First-principles data

At the r2SCAN+rVV10 level, MnNiS₂ [P6̄m2] shows a net spin moment of 0.00 μB/atom.
According to r²SCAN, CuNi₇Rh₂ [P1̄] has a net spin moment of 0.70 μB/atom.